DFT results

With r²SCAN, we obtain for tantalum oxynitride (space group I41md, no. 109) (T/K = 300) a median speed (heat carriers along the worst direction) of 2.1 km/s and a median lifetime (heat carriers along the worst direction) of 73 ps. With r²SCAN, we obtain for Cu2K2S4Th (space group C2/m, no. 12) (T/K = 300) a median speed (heat carriers along the best direction) of 1.7 km/s and a median lifetime (heat carriers along the best direction) of 6.2 ps. Calculations on BaCa2Y6O12 (space group P-6) (at 300 K) with r²SCAN yield a median speed (heat carriers along the best direction) of 2.4 km/s and a median lifetime (heat carriers along the best direction) of 2.3 ps. Calculations on AuS (space group C2/m) (at 300 K) with r2SCAN+rVV10 yield a median speed (heat carriers along the best direction) of 2.3 km/s and a median lifetime (heat carriers along the best direction) of 21 ps. Calculations on PbTiO3 (space group P21/m) (at 300 K) with r²SCAN yield a median speed (heat carriers along the worst direction) of 1.4 km/s and a median lifetime (heat carriers along the worst direction) of 7.8 ps. Calculations on O4PtSn (space group I41md, no. 109) (T/K = 300) with r²SCAN yield a median speed (heat carriers) of 3.3 km/s. Calculations on B2CuO16S4 (space group P-1, no. 2) (T/K = 300) with r²SCAN yield a median speed (heat carriers) of 2.4 km/s. Calculations on Cl2CoO2Sr2 (space group I4/mmm, no. 139) (T/K = 600) with r2SCAN+U yield a median speed (heat carriers along the worst direction) of 1.6 km/s and a median lifetime (heat carriers along the worst direction) of 4.0 ps.